First-principles data

crystal & symmetry & method & result \\
\hline
MgMn$_4$Ta$_4$Nb$_4$O$_{24}$ & P1, No. 1 & r2SCAN+U & net moment per formula unit 0.00 μB \\
Ag3Cu2PuO6 & C2/m & r2SCAN & magnetic moment 0.00 μB/formula unit \\